Calculated properties

BaZn2Si2O7 [Cmcm] / rigid-ion Morse (force field) (remark: doubtful: it relaxed to a cell whose proportions differ from the given one's by over 8%) / cell volume (Z = 4) 648.1 Å³
La2GaAlO6 [R-3] / hybrid DFT (HSE06) / cell volume V (hexagonal axes, 30 atoms) 338.7 Å³ / volume per atom 11.29 Å³
Ga3AlAs4 [P3m1] / GFN1-xTB (tight binding) / unit cell volume 187.3 Å³ / number of formula units Z 1 / volume per atom 23.41 Å³
Heusler Pd2HfSn [Fm-3m] / DFT (r2SCAN) / cell volume 281.8 Å³ / number of formula units Z 4
YAl2N3 [P2_1/m] / DFT (PBEsol) / unit cell volume (12 atoms) 127.3 Å³
Au2In2CuSb [R3m] / DFT (PBEsol) / unit cell volume (hexagonal axes, 18 atoms) 393.2 Å³
RaBaWO5 [C2/m] / DFT (r2SCAN) / cell volume 646.1 Å³ / number of atoms in the cell 32
ErCuAs2 [P4/nmm] / DFT (r2SCAN) / unit cell volume 145.9 Å³ / number of atoms in the cell 8 / volume per atom 18.24 Å³